DFT results

* zinc-blende InAs in F-43m, Ir on In's site: r²SCAN+rVV10 with HSE06 band edges trap level Et − Ev (+2/+1) 0.09 eV, trap depth Ec − Et (+2/+1) 0.34 eV, trap level Et − Ev (+1/0) 0.41 eV, trap depth Ec − Et (+1/0) 0.02 eV
* scheelite-type barium tungstate in I41/a: r2SCAN meta-GGA electron effective mass for density of states calculations 4.5 m0, electron effective density of states (Nc) at 300 K 2.4e+20 per cm³, CB1–CB2 separation 0.00 eV, effective mass of a hole (m*h) 4.6 m0, hole density-of-states effective mass 9.3 m0, valence-band effective DOS at 300 K 7.1e+20 per cm³
* CdI2-type hafnium disulfide, holes: r²SCAN+SOC (remark: The undoped crystal's own electrons and holes change the coefficient by 10 μV/K or more up to 10¹⁸ per cm³ at 900 K, and the second set's often at heavier doping and lower temperature too. Those values hang on the gap, and on giving electrons and holes the same relaxation time. r2SCAN usually makes a gap too narrow. HSE06 gives these bands a gap of 1.84 eV) thermopower at 300 K for a doping level of 1e+18 cm⁻³ 581 uV/K, thermopower at 300 K for a doping level of 1e+19 cm⁻³ 382 uV/K, thermopower at 300 K for a doping level of 1e+20 cm⁻³ 184 uV/K, thermopower at 300 K for a doping level of 1e+21 cm⁻³ 47 uV/K
* AgSeBr4 in C2/c: r²SCAN+rVV10 4d-projected electron count per Ag site in the occupied bands 9.8, band center ε_4d − EF of occupied Ag states -2.81 eV, 4p-projected electron count per Se site in the occupied bands 3.5, 4p-projected electron count per Br site in the occupied bands 5.3, band center ε_4p − EF of occupied Br states -2.70 eV
* LiBiSn2Se4 in P2/m: r²SCAN+rVV10 calculated E_gap with SO coupling 0.00 eV
* La3VO7 in P63: r2SCAN meta-GGA formation energy per atom -3.45 eV atom⁻¹
* LaAuAs in P3m1: r2SCAN meta-GGA (remark: metallic, and in good metals electrons carry most of the heat) B/G 1.87, longitudinal wave velocity 3.96 km/s, transverse sound velocity 2.22 km/s, vm 2.47 km/s, θ_Debye 254 K, theoretical minimum κL 0.56 W/(m K)
* Zr3NiRhPdAl3 in P-6, (11-20) surface, ending in Al over Zr: r2SCAN meta-GGA workfunction 3.76 eV